Task: estimate the LDA result for Nb3TiO8 in C2/m (remark: doubtful).
Answer: total spin moment 0.00 μB per formula unit

Q: What does TASK give for CrGeTe3 in R-3?
A: The total spin moment per formula unit is 3.0 μB.